Computed values

| formula | space group | theory | remark | result |
|---|---|---|---|---|
| Mn2FeB2 | P4/mbm, No. 127 | r2SCAN+DMFT at 600 K with a fixed double counting, paramagnetic, from the conductivity under 0.5 eV | - | ħω_p (DMFT, σ(ω) integrated from 0 to 0.5 eV) 4.61 eV |
| SrRhSi2 | Cmcm | DFT (r2SCAN) | - | lightness (L*) 69; a* coordinate in CIELAB color space 8; CIELAB b* 9; C*ab 12 |
| Rb2PaUO6 | P4/mmm, No. 123 | DFT (r2SCAN) | - | EFG Vzz (Rb) 0.02 ×10²¹ V/m²; Rb-site field-gradient asymmetry parameter 0.00; magnitude of CQ(Rb) 0.066 MHz; maximum rubidium nuclear quadrupole resonance (NQR) frequency 0.033 MHz |
| MnFe3 | Pm-3m | DFT (PBEsol) | doubtful | lowest Γ-point phonon frequency excluding acoustic modes (imaginary reported as negative) 213.2 cm⁻¹ |